Calculated properties

compound; symmetry; functional; semi-local surface gap normalised to the bulk value, Eg,surf/Eg,bulk [%]
trigonal C1 F2 Y2; P3̄m1, trigonal; derived from a search for surface states (r2SCAN); 93